Calculated properties

According to r²SCAN, IrCo (space group P-6m2) has a unit cell volume (2 atoms) of 25.77 Å³ and a volume per atom of 12.89 Å³.
At the r²SCAN level, wurtzite ZnO (space group P63mc) shows a unit cell volume (4 atoms) of 47.24 Å³.
At the PET-OMAD-S (machine-learned potential) level, NbW (space group I41/amd) shows a unit cell volume of 132.0 Å³, a number of formula units Z of 4 and a volume per atom of 16.50 Å³.
According to PBE, Cu1 Li3 S2 (space group P-4m2, #115) has a unit cell volume of 89.28 Å³ and a number of formula units Z of 1.
At the OFR2 level, As2 Ca1 Ir1 Ru1 (space group I-4m2, #119) shows a unit cell volume of 184.7 Å³ and a number of atoms in the cell of 10.
According to SevenNet-0 (machine-learned potential), Cu3SbS4 (space group P-43m) has a unit cell volume of 158.7 Å³, a number of atoms in the cell of 8 and a volume per atom of 19.84 Å³.
According to r²SCAN+rVV10, ordered OsAsTe0.5Se0.5 (space group P21, #4) has a unit cell volume of 225.8 Å³, a number of atoms in the cell of 12 and a volume per atom of 18.82 Å³.
At the HSE06 level, Ag2 Ge1 S4 Zn1 (space group Pc, #7) shows a unit cell volume of 349.9 Å³ and a number of formula units Z of 2.
According to MACE-MPA-0 (machine-learned potential), Co1 Ru1 Sn4 (space group P4/mmm, #123) has a unit cell volume of 123.0 Å³ and a number of atoms in the cell of 6.
At the PBE+D3 level, Ge2Si9C (space group P3m1) shows a unit cell volume of 230.5 Å³ and a number of formula units Z of 1.
According to BLYP, Hf5BN4 (space group I4/m) has a unit cell volume of 252.1 Å³, a number of formula units Z of 2 and a volume per atom of 12.60 Å³.
At the r²SCAN+rVV10 level, Al1 As2 Ga2 N1 (space group Imm2, #44) shows a unit cell volume of 215.1 Å³ and a number of formula units Z of 2.
According to r²SCAN, Ca1 La5 N6 (space group C2/m, #12) has a unit cell volume (Z = 2) of 434.4 Å³ and a volume per atom of 18.10 Å³.
According to PBEsol, AlB2-type chromium diboride has a unit cell volume (3 atoms) of 22.18 Å³.
According to r²SCAN, LaRu2GeAs (space group I4mm) has a unit cell volume of 187.3 Å³ and a number of atoms in the cell of 10.
According to PBE, Cs4Ag3F8 (space group I4/mmm) has a unit cell volume of 755.7 Å³ and a number of atoms in the cell of 30.